formula	symmetry	case	method	result
monoclinic calcium monoaluminate (CaAl2O4)	P2_1/m	Al-on-Ca antisite	r2SCAN with HSE06 band edges	photoluminescence linewidth at room temperature for recombination of a valence-band hole with the defect in charge state 0 0.83 eV
tetragonal Pd8In2P	P4/mmm	-	r2SCAN	volume-specific absorption cross-section σ_abs/V of a small sphere in H₂O (400–700 nm) 17 μm²/μm³; volume-specific absorption cross-section σ_abs/V of a small sphere in H₂O (700–1350 nm) 3.5 μm²/μm³